Within HSE06 + spin-orbit coupling, holes in Sr3SnSe4 (space group Pmm2) is found to have a Seebeck coefficient at 300 K (doping 1e+18 per cm³) of 401 μV/K, a Seebeck coefficient at 300 K (doping 1e+19 per cm³) of 206 μV/K and a Seebeck coefficient at 300 K (doping 1e+20 per cm³) of 65 μV/K.
A two-dimensional crystal of monoclinic PtSn₄S₅Se₅ (space group Cm) (2-layer) was studied in HSE06+D3(BJ) (remark: doubtful), where its surface ionization energy equals 6.5 eV.